trigonal magnesium mercury zinc sulfide MgHg$_2$Zn$_3$S$_6$ (P3m1) (at 2 GPa) was studied in LMBJ, where its calculated smallest direct gap equals 2.125 eV.

hexagonal YFCl$_2$ (P6$_3$/mmc) was studied in HSE06+D3, where its calculated smallest direct gap equals 5.934 eV.